Simulation summary

Within r2SCAN, MgCu4Ge in F-43m is found to have a unit cell volume of 323.3 Å³ and a number of atoms in the cell of 24.

Within PBEsol, Ba2Sc2Au2Te3Se3 in Pm is found to have a cell volume V of 330.6 Å³ and a number of formula units Z of 1.

Within r2SCAN, tetragonal CsCaAs in P4/nmm is found to have a conventional cell volume (Z = 2) of 222.7 Å³ and a volume per atom of 37.12 Å³.

Nb4MoTe4 in I4/m was studied in r2SCAN+rVV10, where its unit-cell volume (18 atoms) equals 420.7 Å³ and its volume per atom equals 23.37 Å³.

Ge5Si3 in R3m was studied in PBEsol, where its unit-cell volume (hexagonal axes, 24 atoms) equals 519.0 Å³.

Within PBEsol, anti-NiAs-type NbN is found to have a unit cell volume (Z = 2) of 42.46 Å³.

Within SevenNet-l3i5 (machine-learned potential), Sr2HfTiO6 in P4mm is found to have a volume of the conventional unit cell (10 atoms) of 133.8 Å³.

Within r2SCAN, tetragonal IrRh in I41/amd is found to have a volume of the conventional unit cell of 111.5 Å³ and a number of formula units Z of 4.

monoclinic ordered Hf0.8Zr0.2S2 in C2/m was studied in HSE06+D3, where its unit cell volume (30 atoms) equals 685.3 Å³ and its volume per atom equals 22.84 Å³.

Within LAK, trigonal AlSiO3 in P-31m is found to have a unit cell volume of 113.6 Å³ and a number of atoms in the cell of 10.

ZrSnO4 in Cmmm was studied in MACE-MPA-0 (machine-learned potential), where its volume of the conventional unit cell equals 156.5 Å³ and its number of formula units Z equals 2.

monoclinic VTe2 in C2/m was studied in r2SCAN+rVV10, where its unit cell volume equals 155.3 Å³ and its number of atoms in the cell equals 6.